At the r2SCAN level, pyrite-type zinc disulfide shows a total magnetic moment per formula unit of 0.00 μB.

According to r2SCAN+rVV10, Y6CoBr10 (space group P-1) has a net moment of 0.00 μB/formula unit.

At the r2SCAN level, ScPd6Sn (space group P4/mmm) shows a total spin moment per formula unit of 0.00 μB.

At the r2SCAN+rVV10 level, GaSiSb (space group P-3m1) shows a net magnetic moment of 0.00 μB per formula unit.

According to r2SCAN, TbNiCuSi6 (space group Cmcm) (remark: 4f moments left out) has a magnetic moment of 0.00 μB/formula unit.

According to r2SCAN+rVV10, Cs2Ag2SnTe4 (space group C222) has a net magnetic moment of 0.00 μB per formula unit.

According to r2SCAN+D4, AuOBr (space group C2/c) has a net magnetic moment of 0.00 μB/formula unit.

At the r2SCAN level, NaPtCu (space group Imma) shows a magnetic moment of 0.00 μB/formula unit.

At the r2SCAN+rVV10 level, KSeCN (potassium selenocyanate) (space group R3m) shows a net magnetisation per formula unit of 0.00 μB.

According to r2SCAN+rVV10, PuBr3-type dysprosium chloride (remark: 4f moments left out) has a magnetic moment of 0.00 μB/formula unit.

According to PBE, AlPS (space group P213) has a net moment of 0.00 μB/formula unit.

At the r2SCAN level, Ca3Ni7B2 (space group R-3m) shows a total spin moment of 0.00 μB/formula unit.

According to r2SCAN+U+rVV10, MnBr2 (manganese bromide) (space group P-3m1) has a magnetic moment per formula unit of 0.00 μB.

According to r2SCAN, Fe6In2SnPb3 (space group Imm2) (remark: not the ground state) has a net magnetisation per formula unit of 14.94 μB.

According to PBE, MgZr2Nb (space group Fm-3m) has a total magnetic moment per formula unit of 0.00 μB.

According to r2SCAN, ZrNiCu2 (space group Pmc2_1) has a net moment per formula unit of 0.00 μB.